Calculated properties

Formula & Symmetry & Case & Method & Result \\
\hline
Ti$_5$Mn$_2$Pd$_3$ & No. 166 & - & r²SCAN & maximum local magnetic moment 2.78 μB; saturation magnetization 0.03 T; absolute spin polarisation at the Fermi level 42 %; energy of the lowest non-ferromagnetic order relative to the ferromagnetic state 25 meV per magnetic atom \\
AlGeTe & No. 166 & for T = 300 K & r2SCAN+rVV10 & lattice thermal conductivity κ$_L$ of an individual 100 nm crystallite along the a axis 12 W/(m K); grain-interior phonon thermal conductivity parallel to b at 100 nm grain size 12 W/(m K); lattice thermal conductivity along the c axis within a single 100 nm grain 0.82 W/(m K) \\